crystal, method, spin polarization of the current (negative for minority spin) [%], smallest principal value of the plasma frequency tensor [eV], intraband plasma frequency maximised over crystal directions [eV], resistivity × mean free path (ρλ) [10⁻¹⁶ Ω m²], resistivity times electron mean free path along the axis where the product is smallest [10⁻¹⁶ Ω m²], (ρλ)_max (worst axis) [10⁻¹⁶ Ω m²]
β-cobalt aluminide, r2SCAN, 0.00, 4.28, 4.28, 19.5, 19.5, 19.5